First-principles data

Formula; Space group; Functional; Remark; Result
trigonal CaMg2SbAs; P3m1; r2SCAN+SOC; The undoped crystal's own electrons and holes change the coefficient by 10 μV/K or more up to 10¹⁸ per cm³ at 900 K, and the second set's often at heavier doping and lower temperature too. Those values hang on the gap, and on giving electrons and holes the same relaxation time. r2SCAN usually makes a gap too narrow. HSE06 gives these bands a gap of 1.36 eV; "intrinsic Seebeck coefficient at 600 K -230 μV K⁻¹; intrinsic Seebeck coefficient at 900 K -210 μV K⁻¹"
kesterite AZTS; -; HSE06+SOC; -; intrinsic Seebeck coefficient at 900 K -626 μV K⁻¹
orthorhombic Ag2GeTeS2; Imm2; HSE06+SOC; -; "intrinsic Seebeck coefficient at 600 K -345 μV K⁻¹; intrinsic Seebeck coefficient at 900 K -287 μV K⁻¹"
orthorhombic BaAu2SiS4; I222; HSE06+SOC; -; intrinsic Seebeck coefficient at 900 K -139 μV K⁻¹
InSbSe; Cm; HSE06+SOC; -; "S (undoped, highest-σ direction, 900 K) -306 μV K⁻¹; undoped Seebeck coefficient along the second-best conducting direction at 900 K -613 μV K⁻¹; zero-doping Seebeck coefficient at 900 K in the third most conductive principal direction -286 μV K⁻¹"
tetragonal Cd2SeS; I-42d; HSE06+SOC; -; intrinsic Seebeck coefficient at 900 K -697 μV K⁻¹
monoclinic cadmium tetraphosphide; P21/c; r2SCAN+SOC; The undoped crystal's own electrons and holes change the coefficient by 10 μV/K or more up to 10¹⁹ per cm³ at 900 K, and the second set's often at heavier doping and lower temperature too. Those values hang on the gap, and on giving electrons and holes the same relaxation time. r2SCAN usually makes a gap too narrow. HSE06 gives these bands a gap of 1.03 eV; "zero-doping Seebeck coefficient at 300 K in the third most conductive principal direction -510 μV K⁻¹; zero-doping Seebeck coefficient at 600 K in the third most conductive principal direction 214 μV K⁻¹; zero-doping Seebeck coefficient at 900 K in the third most conductive principal direction 135 μV K⁻¹"
monoclinic lanthanum diphosphide; Cc; HSE06+SOC; -; "intrinsic Seebeck coefficient at 600 K -445 μV K⁻¹; intrinsic Seebeck coefficient at 900 K -452 μV K⁻¹"
orthorhombic SrLaAgTe2S; Cmcm; HSE06+SOC; -; "intrinsic Seebeck coefficient along the a axis at 900 K -43 μV K⁻¹; Seebeck coefficient along b at zero doping and T = 900 K 147 μV K⁻¹; thermoelectric power of the undoped crystal parallel to the c axis at 900 K -423 μV K⁻¹"
monoclinic RbAg3S2; C2/m; r2SCAN+SOC; The undoped crystal's own electrons and holes change the coefficient by 10 μV/K or more up to 10¹⁸ per cm³ at 600 K and up to 10¹⁹ at 900 K, and the second set's often at heavier doping and lower temperature too. Those values, of which some even have their sign reversed, hang on the gap, and on giving electrons and holes the same relaxation time. r2SCAN usually makes a gap too narrow. HSE06 gives these bands a gap of 1.15 eV; "S (undoped, highest-σ direction, 600 K) 12 μV K⁻¹; S (undoped, highest-σ direction, 900 K) 23 μV K⁻¹; undoped Seebeck coefficient along the second-best conducting direction at 300 K -933 μV K⁻¹; undoped Seebeck coefficient along the second-best conducting direction at 600 K -512 μV K⁻¹; undoped Seebeck coefficient along the second-best conducting direction at 900 K -364 μV K⁻¹"
tetragonal tantalum(III) nitride; I41md; HSE06+SOC; -; "intrinsic Seebeck coefficient at 600 K 245 μV K⁻¹; intrinsic Seebeck coefficient at 900 K 155 μV K⁻¹"
WC-type zirconium monotelluride; -; r2SCAN+SOC; The undoped crystal's own electrons and holes change the coefficient by 10 μV/K or more up to 10²⁰ per cm³ at 300 K, up to 10²⁰ at 600 K and up to 10²¹ at 900 K, and the second set's often at heavier doping and lower temperature too. Those values hang on the overlap, and on giving electrons and holes the same relaxation time. r2SCAN can close a real gap. HSE06 gives these bands no gap; "intrinsic Seebeck coefficient along the a axis at 300 K 29 μV K⁻¹; intrinsic Seebeck coefficient along the a axis at 600 K 41 μV K⁻¹; intrinsic Seebeck coefficient along the a axis at 900 K 34 μV K⁻¹; thermoelectric power of the undoped crystal parallel to the c axis at 300 K 49 μV K⁻¹; thermoelectric power of the undoped crystal parallel to the c axis at 600 K 43 μV K⁻¹; thermoelectric power of the undoped crystal parallel to the c axis at 900 K 12 μV K⁻¹"
Hg4ZnTe5; R3m; r2SCAN+SOC; The undoped crystal's own electrons and holes change the coefficient by 10 μV/K or more up to 10¹⁹ per cm³ at 300 K, up to 10¹⁹ at 600 K and up to 10²⁰ at 900 K, and the second set's often at heavier doping and lower temperature too. Those values, of which some even have their sign reversed, hang on the overlap, and on giving electrons and holes the same relaxation time. r2SCAN can close a real gap; "intrinsic Seebeck coefficient along the a axis at 300 K -40 μV K⁻¹; intrinsic Seebeck coefficient along the a axis at 600 K -49 μV K⁻¹; intrinsic Seebeck coefficient along the a axis at 900 K -50 μV K⁻¹"
orthorhombic Ca2PtO4; Cmmm; r2SCAN+SOC; -; intrinsic Seebeck coefficient at 900 K 74 μV K⁻¹
monoclinic Hg2CdS3; Cc; HSE06+SOC; -; "S (undoped, highest-σ direction, 600 K) -552 μV K⁻¹; S (undoped, highest-σ direction, 900 K) -345 μV K⁻¹; undoped Seebeck coefficient along the second-best conducting direction at 600 K -550 μV K⁻¹; undoped Seebeck coefficient along the second-best conducting direction at 900 K -344 μV K⁻¹; zero-doping Seebeck coefficient at 600 K in the third most conductive principal direction -555 μV K⁻¹; zero-doping Seebeck coefficient at 900 K in the third most conductive principal direction -347 μV K⁻¹"
orthorhombic Cu2CdSiTe2Se2; Fmm2; HSE06+SOC; -; "intrinsic Seebeck coefficient at 600 K -466 μV K⁻¹; intrinsic Seebeck coefficient at 900 K -326 μV K⁻¹"
InSb2Se; C2/m; HSE06+SOC; -; "S (undoped, highest-σ direction, 300 K) 62 μV K⁻¹; S (undoped, highest-σ direction, 600 K) 59 μV K⁻¹; S (undoped, highest-σ direction, 900 K) 53 μV K⁻¹; undoped Seebeck coefficient along the second-best conducting direction at 300 K -189 μV K⁻¹; undoped Seebeck coefficient along the second-best conducting direction at 600 K -104 μV K⁻¹; undoped Seebeck coefficient along the second-best conducting direction at 900 K -43 μV K⁻¹"
orthorhombic Ba3P4; Fdd2; r2SCAN+SOC; The undoped crystal's own electrons and holes change the coefficient by 10 μV/K or more up to 10¹⁸ per cm³ at 600 K and up to 10¹⁹ at 900 K, and the second set's often at heavier doping and lower temperature too. Those values, of which some even have their sign reversed, hang on the gap, and on giving electrons and holes the same relaxation time. r2SCAN usually makes a gap too narrow. HSE06 gives these bands a gap of 1.09 eV; "intrinsic Seebeck coefficient at 600 K -163 μV K⁻¹; intrinsic Seebeck coefficient at 900 K -200 μV K⁻¹"
alpha-dilanthanum trisulfide; -; r2SCAN+SOC; The undoped crystal's own electrons and holes change the coefficient by 10 μV/K or more up to 10¹⁸ per cm³ at 900 K, and the second set's often at heavier doping and lower temperature too. Those values hang on the gap, and on giving electrons and holes the same relaxation time. r2SCAN usually makes a gap too narrow. HSE06 gives these bands a gap of 1.68 eV; intrinsic Seebeck coefficient at 900 K -442 μV K⁻¹
rhombohedral CaAg6F8; R-3; r2SCAN+SOC; "The undoped crystal's own electrons and holes change the coefficient by 10 μV/K or more up to 10¹⁸ per cm³ at 600 K and up to 10¹⁹ at 900 K, and the second set's often at heavier doping and lower temperature too. Those values, of which some even have their sign reversed, hang on the gap, and on giving electrons and holes the same relaxation time. r2SCAN usually makes a gap too narrow. HSE06 gives these bands a gap of 2.36 eV; The holes are so heavy that they may hop rather than move in bands, which the calculation assumes"; "intrinsic Seebeck coefficient at 600 K -851 μV K⁻¹; intrinsic Seebeck coefficient at 900 K -576 μV K⁻¹"
Ag2HgSiTeSe3; Cm; r2SCAN+SOC; The undoped crystal's own electrons and holes change the coefficient by 10 μV/K or more up to 10¹⁹ per cm³ at 600 K and up to 10²⁰ at 900 K, and the second set's often at heavier doping and lower temperature too. Those values, of which some even have their sign reversed, hang on the gap, and on giving electrons and holes the same relaxation time. r2SCAN usually makes a gap too narrow. HSE06 gives these bands a gap of 0.81 eV; "intrinsic Seebeck coefficient at 300 K -351 μV K⁻¹; intrinsic Seebeck coefficient at 600 K -169 μV K⁻¹; intrinsic Seebeck coefficient at 900 K -130 μV K⁻¹"
In2Se5; Cc; r2SCAN+SOC; -; "S (undoped, highest-σ direction, 900 K) -718 μV K⁻¹; undoped Seebeck coefficient along the second-best conducting direction at 900 K -277 μV K⁻¹; zero-doping Seebeck coefficient at 900 K in the third most conductive principal direction -538 μV K⁻¹"
half-Heusler HfPdSn; -; HSE06+SOC; -; "intrinsic Seebeck coefficient at 300 K -175 μV K⁻¹; intrinsic Seebeck coefficient at 600 K -85 μV K⁻¹; intrinsic Seebeck coefficient at 900 K -56 μV K⁻¹"
orthorhombic Na2AuSb; Cmcm; HSE06+SOC; -; "thermoelectric power of the undoped crystal parallel to the c axis at 300 K -274 μV K⁻¹; thermoelectric power of the undoped crystal parallel to the c axis at 600 K -111 μV K⁻¹; thermoelectric power of the undoped crystal parallel to the c axis at 900 K -99 μV K⁻¹"